Crystal; Symmetry; System; Functional; Remark; Result
SmGaSb2; C2221; (131) surface; RPBE; -; energy of nitrogen adsorption with the revised Perdew–Burke–Ernzerhof (RPBE) functional 0.53 eV
Ga1 Pt2 Rh1; Fmmm, no. 69; -; r²SCAN; -; "gallium 4p occupation number per atom 2.1; band center ε_4p − E_F of occupied Ga states -4.48 eV"
La1 O6 Sb1 Zr1; P312, no. 149; -; r²SCAN; -; bulk modulus K 137 GPa
interface of InxGa1−xN (x = 0.125) with InxGa1−xN (x = 0.25) (substrate: GaN(0001)); -; -; HSE06 + spin-orbit coupling; this method failed a lab check: barrier for holes; hole barrier from In0.125Ga0.875N into In0.25Ga0.75N -0.134 eV
ZnSiO3(110)/V2O5(001); -; -; r²SCAN+rVV10; -; "ideal work of separation 0.29 J/m^2; shortest film–substrate distance 2.10 Å; interface dipole Δ 0.39 eV"
Bi2 Rh1 Sr1; P4/nmm, no. 129; -; r²SCAN+rVV10; -; "average QTAIM atomic volume of Sr 19.5 Å^3; average QTAIM atomic volume of Rh 21.9 Å^3; average QTAIM atomic volume of Bi 34.6 Å^3"
Ba3 La4 O9; R3, no. 146; -; r²SCAN; signs depend on the cell's orientation; "SHG coefficient d11 -2.75 pm/V; SHG coefficient d33 0.67 pm/V; SHG coefficient d22 -0.26 pm/V; SHG coefficient d31 -0.10 pm/V"
In1 La2 Zn1; P4/mmm, no. 123; -; r²SCAN; -; "magnitude of C_Q(Zn) 5.92 MHz; frequency of the uppermost Zn NQR line 1.78 MHz; electric field gradient V_zz at In -6.15 ×10²¹ V/m²; In-site field-gradient asymmetry parameter 0.00; magnitude of C_Q(In) 115 MHz; frequency of the uppermost In NQR line 19.1 MHz"